monoclinic CdCl₂·2H₂O [C2/m] by r2SCAN+D4 → ρ_calc 2.94 g/cm3, formation energy with respect to competing phases 6 meV atom⁻¹